DFT results

DFT-PBEsol predicts that W3NbTi2N6 (R3) has a V/N of 9.8 A^3/atom. r²SCAN+rVV10 predicts that Cs3AgSn2Cl9 (P-3m1) has a closest Sn–Cl contact distance of 2.62 Å, a closest Ag–Cl contact distance of 2.66 Å and a closest Cs–Cl contact distance of 3.71 Å. r²SCAN+U+rVV10 predicts that MnCuCs2Br6 (P4/nmm) has a Br 4p orbital occupancy per atom of 5.6 and a VBM-referenced center of mass of the occupied Br 4p partial DOS of -2.11 eV. DFT-r2SCAN gives Cu3Ti (P6_3/mmc) a ρ of 7.744 g cm⁻³, an average nearest-neighbor distance of 2.580 Å, a unit cell dimension a of 5.314 Å, a lattice parameter c of 4.183 Å and a Cu-site bond length averaged over the 12 nearest neighbours of 2.621 Å. DFT-r2SCAN gives Pt4Ni3Nb2 (C2/m) a mean imaginary part of the interband dielectric function from 800 to 2500 nm of 43. DFT-r2SCAN predicts that V10Ge6N (P-31m) has a B0 of 121 GPa. DFT-r2SCAN predicts that Ga2Hf6B (P-62m) has a perceptual lightness L* of 80, a CIELAB a* of 0.00, a yellowness (b*) of 8 and a chroma C* of 8. r²SCAN+rVV10 predicts that alpha-La2S3 (at 600 K) has a lattice contribution to the thermal conductivity along a within one grain of size 100 nm of 1.2 W/(m·K), a b-axis κph within one 100 nm crystallite of 1.6 W/(m·K) and a lattice thermal conductivity along the c axis within a single 100 nm grain of 1.0 W/(m·K).